formula	space group	case	experimental value	functional	result
Tb3SiBr3	I4132, cubic	-	-	r²SCAN+rVV10	terbium 5d density of states at the Fermi energy per eV per terbium atom 0.63; silicon 3p density of states at the Fermi energy per eV per silicon atom 0.052; bromine 4p density of states at the Fermi energy per eV per bromine atom 0.033
WN2	P-6m2	-2.4% biaxial strain in the (10-10) plane	-	GGA-PBEsol	low-frequency dielectric constant 13.3
Ag2Sr3Si4	C2/m, monoclinic	-	-	r²SCAN	shear modulus 36.9 GPa; modulus of elasticity in tension 91.6 GPa; transverse contraction ratio 0.24; D_calc 4.47 g/cm3; modulus of hydrostatic compression 57.4 GPa; universal elastic anisotropy (AU) 0.35
Ca6Si2Sb	Immm	-	-	r²SCAN	mean net atomic charge of Ca from Bader analysis 1.23 e; mean net atomic charge of Si from Bader analysis -1.97 e; mean net atomic charge of Sb from Bader analysis -2.22 e
CrAl5	R-3c	-	-	r²SCAN	electric field gradient Vzz at Cr 2.00 ×10²¹ V/m²; electric field gradient asymmetry η at the chromium nucleus 0.00; size of the Cr NMR quadrupolar coupling CQ 7.26 MHz; highest-frequency Cr NQR line 3.63 MHz
ordered BaAg2In0.5Ga1.5	P-4m2, tetragonal	-	-	r²SCAN	Ba 5p orbital occupancy per atom 6.0; centre of gravity of the occupied Ba 5p states with respect to the Fermi energy -13.67 eV; Ag 4d orbital occupancy per atom 9.8; centre of gravity of the occupied Ag 4d states with respect to the Fermi energy -5.09 eV; In 5s orbital occupancy per atom 1.4; centre of gravity of the occupied In 5s states with respect to the Fermi energy -5.27 eV
Ga5CuRh4	P4/mmm, tetragonal	-	-	r²SCAN	volume-specific absorption cross-section σ_abs/V of a small sphere in H₂O (400–700 nm) 18 μm²/μm³; volume-specific absorption cross-section σ_abs/V of a small sphere in H₂O (700–1350 nm) 4.9 μm²/μm³
NpF3 (neptunium(III) fluoride)	P63/mmc, hexagonal	-	NpF3 (P-3c1): density 9.12 g/cm³ (298 K)	r²SCAN+U	ΔE_hull 42 meV per atom; D_calc 9.05 g/cm3
Pd3Se	Cmcm, orthorhombic	-	-	MACE-MPA-0 (machine-learned potential)	heat of formation -0.15 eV atom⁻¹
Hg3SbBr2Cl	Pm, monoclinic	-	-	r²SCAN+rVV10	magnetic moment 0.00 Bohr magnetons per atom
Ga2Zn15Ba2	R-3m, rhombohedral	-	-	r²SCAN	spectral width of the hyperbolic regime 0.00 eV; ⟨ε2^inter⟩ (800–2500 nm) 70
KNaCeBr6	P42nm	-	-	r²SCAN+rVV10 shifted to the HSE06 gap	calculated optical absorption onset relative to Eg 0.18 eV; photon energy at which the direct absorption coefficient reaches 10 μm⁻¹ 2.81 eV; absorption coefficient at 589 nm from direct transitions 0.00 per μm; maximum theoretical PV efficiency for a 0.5-micrometer-thick absorber (direct absorption only) 11.8 %